1. hexagonal Nd$_{3}$BeCrS$_{7}$ in P6$_{3}$, #173: r2SCAN shifted to the HSE06 gap (remark: 4f levels left out) calculated onset above band gap 0.07 eV, onset of direct absorption at 10 per μm 2.82 eV, direct absorption at 589 nm 0.00 per μm, efficiency of an ideal solar cell 0.5 μm thick by direct absorption 18.4 %